Calculated properties

Hg2 Mg1 S6 Zn3 in P3m1
functional: HSE06
remark: without LO-TO splitting
highest-frequency Γ mode without LO–TO splitting: 386 cm-1

Re1 W1 in Fd-3m
functional: r2SCAN
magnetization M: 0.00 μB/atom

Ca2 Cu1 Ir2 in Immm
functional: PBEsol+SOC
ħω_p: 4.1 eV
rms electron speed at EF: 0.55 ×10⁶ m/s
Allen–Dynes logarithmically averaged phonon energy: 12 meV
Allen–Dynes root-mean-square phonon frequency ω2: 14 meV
electron-phonon coupling constant λ times mean square phonon energy: 55 meV²
phonon energy at 50% of the integrated e-ph coupling strength λ: 12 meV

Hf2 O12 P2 Se1 in Cc
functional: r2SCAN
O 2p PDOS per atom integrated over occupied states: 5.0
centre of gravity of the occupied O 2p states with respect to the top of the valence band: -2.84 eV

Rh1 Zr1 in Cmcm
functional: r2SCAN
intraband plasma frequency: 3.90 eV
RMS Fermi velocity: 5.16 ×10⁵ m/s
ρλ: 17.3 ×10⁻¹⁶ Ω m²
lowest plasma frequency ωp: 2.37 eV
largest intraband plasma frequency: 5.12 eV
ρ0λ along the best axis: 10.3 ×10⁻¹⁶ Ω m²

Mo3 S2 Se4 Sn1 Te2 in P3m1
functional: HSE06+D3(BJ)
remark: doubtful: it includes the strain energy of another functional's geometry
heat of formation: -0.56 eV/atom

V4Cr3Al in P4/mmm
functional: r2SCAN
real relative permittivity (n² − k²) at 633 nm: 16
optical dielectric constant (imaginary part, 633 nm): 27

Ag1 In3 Ir1 Pt1 Y3 in P-6
functional: r2SCAN
Ag 4d PDOS per atom integrated over occupied states: 9.7
mean energy of the filled silver 4d states measured from the Fermi level: -5.58 eV
In 5s PDOS per atom integrated over occupied states: 1.2
mean energy of the filled indium 5s states measured from the Fermi level: -5.94 eV
In 5p PDOS per atom integrated over occupied states: 2.3
mean energy of the filled indium 5p states measured from the Fermi level: -2.56 eV